Simulation summary

formula & space group & system & theory & remark & result \\
\hline
V$_5$Te$_4$ & No. 87 & [001], [110] shear strain component = +2.25% & GAM & - & magnetic moment 0.05 μB per atom \\
In$_3$AgTl$_2$F$_{12}$ & No. 166 & - & r2SCAN meta-GGA & - & electron mass (in the ab plane) 2.4 m_e; electron mass (along c) 1.3 m_e \\
BiSnAu$_2$ & No. 166 & - & r2SCAN meta-GGA & - & absorption of a small sphere in water (400 to 700 nm) 6.8 μm²/μm³; absorption of a small sphere in water (700 to 1350 nm) 1.8 μm²/μm³ \\
NiTaGe & No. 186 & - & WC & - & density of states within about 0.2 eV of the Fermi level 0.477 states/eV per atom \\
CuScGe & No. 216 & - & r2SCAN meta-GGA & - & bulk modulus 107 GPa \\
C$_{13}$H$_7$Cl$_2$FO$_2$ & No. 4 & - & r2SCAN+rVV10 & - & field gradient Vzz (F) 27.9 ×10²¹ V/m²; field gradient's asymmetry (F) 0.25 \\
RbFe$_3$Se$_2$O$_{14}$H$_6$ & No. 166 & - & r2SCAN+U & - & electron effective mass 7.20 electron masses \\
MoYO$_3$ & No. 62 & - & the RPA on the volume (on r2SCAN's orbitals) & - & volume by the RPA 12.17 Å³ per atom \\
Sc$_3$O$_4$At & No. 123 & - & r2SCAN meta-GGA & - & volume 15.7 Å³ per atom \\
Ti$_2$CuBa$_3$O$_8$ & No. 12 & - & r2SCAN meta-GGA & - & density 5.36 g/cm³ \\
MgGeN$_2$ & No. 160 & - & HSE06 hybrid DFT & - & lowest optical phonon at the zone centre (negative if imaginary) 162.2 cm⁻¹ \\
PuNiF$_6$ & No. 148 & - & HSE06 hybrid DFT & - & sizes of the largest moments within atomic spheres (Pu) 3.54 μB; sizes of the largest moments within atomic spheres (Ni) 1.77 μB \\
Pb$_3$MgS$_3$Se & No. 8 & - & r2SCAN meta-GGA & - & formation energy -0.88 eV per atom \\
Mo$_3$V$_3$Sb$_2$ & No. 155 & - & PBEsol+DMFT & - & largest lasting moment of a d shell in the paramagnet 0.179 μB; largest instantaneous moment of a d shell 1.889 μB; mass enhancement of the quasiparticles 1.223 \\
GaCuMg & No. 74 & - & r2SCAN meta-GGA & - & mean Bader basin volume (Mg) 6.3 Å³; mean Bader basin volume (Cu) 18.5 Å³; mean Bader basin volume (Ga) 21.4 Å³ \\
half-Heusler ScPdSb & F-43m & - & r2SCAN meta-GGA & signs depend on the cell's orientation & electrons' part of the Pockels coefficient (r41) 3.29 pm/V \\